First-principles data

## W3Nb (space group No. 123)
LDA results
average volume per atom: 16 Å³ per atom

## ZnCu2Ba3 (space group No. 123)
r²SCAN results
CIELAB lightness: 68
CIELAB a*: -3
b* (CIELAB color): -17
CIELAB chroma C*: 18

## TlKO (space group No. 12), +0.8% uniaxial strain along [100]
r²SCAN results
directionally averaged hole effective mass (harmonic mean): 1.550 m0
E_strain: 0.060 meV atom⁻¹
applied uniaxial stress (σ > 0 for tension): 0.230 GPa

## NaTlHfF6 (space group P-31c)
HSE06 results
calculated E_g: 6.7 eV

## HgCd4S4Te(010) slab (space group No. 44), 8.5 Å film
HSE06 results
calculated E_g: 1.6 eV

## VMo3WC5 (space group No. 38), -1% uniaxial strain along [001]
r²SCAN results
largest W–ligand distance in the first coordination shell: 2.186 angstrom
mean lateral strain ε_lat: 0.240 %

## CaSrBa2Se3S (space group No. 12), C2/m order with 50% unlike pairs
r²SCAN results
average volume per atom: 32 Å³ per atom

## PuH2Br6 (space group No. 15)
r²SCAN+rVV10 results
hull distance: 36 meV atom⁻¹
cohesive energy (E_coh): 2.88 eV/atom
density: 4.66 g/cm3
spin-orbit-corrected formation energy per atom: -0.969 eV/atom

## Sc2W4Al3C3 (space group C2/c)
r²SCAN results
E_f: -0.4 eV/atom

## Y3Ge5 (space group No. 190)
r²SCAN results
NN Ge–Ge separation: 2.55 angstrom
shortest Y–Ge bond length: 2.95 angstrom

## PtZnSbO6(0001) slab (space group No. 163), outermost layer a half-occupied layer of Zn, subsurface 3 O
r²SCAN results
outward shift δz of outer Zn atoms with respect to mid-slab: -1.16 angstrom

## MnMgLa2Se5 (space group No. 36)
r²SCAN results
pressure coefficient of the band gap dE_g/dP: -32.0 meV/GPa
calculated V(dE_g/dV): 1.99 eV
calculated direct-gap volume deformation potential a_V: 1.71 eV
d ln M/d ln V: 0.13
K: 62.4 GPa